At the r²SCAN+rVV10 level, U$_{2}$CeNa$_{3}$Se$_{6}$ (space group C2/m) shows a unit cell volume (24 atoms) of 646.3 Å³.